First-principles data

compound; space group; case; method; remark; result; measured
wurtzite AlN; P63mc; Ti on Al's site next to Y on Al's site; HSE06; shallow levels aren't counted; "highest stable charge 1 e; lowest stable charge -1 e"; -
Sr6Pt2Au; P-31m; biaxially strained by -1.2% in the (0001) plane; optB88-vdW; -; volume 37.6 Å³ per atom; -
LuB2/GaN(10-10) metal-semiconductor junction; -; -; r²SCAN; -; interface energy 1.65 J/m²; -
ZnB2O4; C2/c; -; r2SCAN shifted to the HSE06 gap; -; "refractive index at long wavelengths 1.75; electronic permittivity 3.05; refractive index at 589 nm 1.76; birefringence at long wavelengths 0.025; birefringence at 589 nm 0.027; Abbe number 85"; ZnB2O4 (phase not stated): refractive index = 1.643 (at 589 nm, least principal value)
nitronium nitrate (N2O5); P6_3/mmc; -; r2SCAN+rVV10; -; "energy above hull 32 meV/atom; cohesive energy 3.58 eV/atom; density 2.27 g/cm³"; density = 2000 kg/m³ (solid, 298 K)
SiH; P-3m1; temp. 300 K; r2SCAN+rVV10; -; "lattice thermal conductivity (a) 18 W/(m K); lattice thermal conductivity (b) 18 W/(m K)"; -
ordered SiTe0.5Se1.5; Cm; -; r2SCAN+rVV10 and r2SCAN; -; "electron Frohlich coupling 0.446; electron polaron binding 22 meV; electron polaron mass 0.65 m_e; hole Frohlich coupling 0.632; hole polaron binding 30 meV; hole polaron mass 1.5 m_e"; -
Mn2FeGeC; C2/m; -; r²SCAN; -; "plasma frequency 3.11 eV; rms Fermi velocity 3.48 ×10⁵ m/s; resistivity times mean free path 18.9 ×10⁻¹⁶ Ω m²; lowest plasma frequency 2.78 eV; highest plasma frequency 3.59 eV; resistivity times mean free path along best axis 14.2 ×10⁻¹⁶ Ω m²"; -
K2LaPrS4; P2/m; -; r2SCAN+rVV10 shifted to the HSE06 gap; -; "refractive index at long wavelengths 2.16; electronic permittivity 4.65; refractive index at 589 nm 2.26; birefringence at long wavelengths 0.119; birefringence at 589 nm 0.149; Abbe number 14"; -
wurtzite-stannite Cu2HgGeS4; Pmn21; Sn substituting for Ge, 1 in 4; B1WC; -; "calculated widest gap near the Fermi level 1.033 eV; calculated gap between filled and empty levels 1.033 eV"; undoped Cu2HgGeS4 (high-temperature orthorhombic, Pmn21): band gap = 1.6 eV
InSb(111)A/hexagonal MoTe2(0001) stack; -; -; r2SCAN+rVV10 with HSE06 band edges; -; "valence offset (film less substrate) 0.87 eV; conduction offset (film less substrate) -0.25 eV"; -
C14H15ClO2S; P-1; -; r2SCAN+rVV10; -; "quadrupole coupling size (Cl) 68.3 MHz; highest NQR line (Cl) 34.2 MHz"; -
HfNH; F-43m; temp. 300 K; r²SCAN; -; "frequency below which heat is carried in 100 nm grains (50%) 131 cm-1; frequency below which heat is carried in 100 nm grains (90%) 210 cm-1"; -
SrNb8O14; Pbam; n-type carriers; HSE06 with spin–orbit coupling; -; "Seebeck coefficient at 300 K (doping 1e+18 per cm³) -534 μV/K; Seebeck coefficient at 300 K (doping 1e+19 per cm³) -337 μV/K; Seebeck coefficient at 300 K (doping 1e+20 per cm³) -152 μV/K; Seebeck coefficient at 300 K (doping 1e+21 per cm³) -37 μV/K"; -
ZrNbNiP; P2_1/m; -; r²SCAN; -; "interband ε2 (3 eV) 17; interband ε2 (5 eV) 12"; -
Sc2VO5; Pna21; -; r2SCAN+U; -; bulk modulus 186 GPa; -